Simulation summary

[LDA] NiFe (Pmmn): total spin moment per formula unit = 2.97 μB
[r2SCAN+rVV10] AuAl3P2Te2 (P-4m2): total spin moment per formula unit = 0.00 μB
[HSE06+D3] BeGaAsI (P-3m1): total spin moment per formula unit = 0.00 μB
[r2SCAN+U+rVV10] TlPbVCl6 (P312): total spin moment per formula unit = 2.00 μB